First-principles data

Within r2SCAN, MnHf3Sc3Sb2 (P-62m, no. 189) is found to have a ΔE_hull of 50 meV/atom, a crystal binding energy relative to isolated atoms of 4.94 eV per atom, a N(E_F) of 0.85 per eV per atom, a band value of the electronic specific heat coefficient of 17.91 mJ/(mol K²), a mass per unit volume of 8.11 g/cm³ and a formation energy per atom including spin-orbit coupling of -0.550 eV per atom.
Fe2NdSi2 (I4/mmm, no. 139) was studied in r2SCAN, where its ΔE_hull equals 0.0 meV/atom, its N(E_F) equals 0.28 per eV per atom, its band value of the electronic specific heat coefficient equals 3.30 mJ/(mol K²), its mass per unit volume equals 6.29 g/cm³ and its total moment (4f moments not included) equals 5.09 μB per formula unit.
Within r2SCAN, AlZnNiSc (F-43m, no. 216) is found to have a ΔE_hull of 63 meV/atom, a crystal binding energy relative to isolated atoms of 3.94 eV per atom, a N(E_F) of 0.44 per eV per atom, a band value of the electronic specific heat coefficient of 4.20 mJ/(mol K²) and a mass per unit volume of 5.56 g/cm³.
Within r2SCAN, Zn2TiZr3 (P4/mmm, no. 123) is found to have a ΔE_hull of 18 meV/atom, a crystal binding energy relative to isolated atoms of 4.31 eV per atom, a N(E_F) of 0.71 per eV per atom, a band value of the electronic specific heat coefficient of 10.08 mJ/(mol K²) and a mass per unit volume of 6.51 g/cm³.